Simulation summary

When Nb₂NiSi₂ (Immm, no. 71) is calculated with SevenNet-0 (machine-learned potential), the volume of the conventional unit cell (10 atoms) is 144.7 Å³.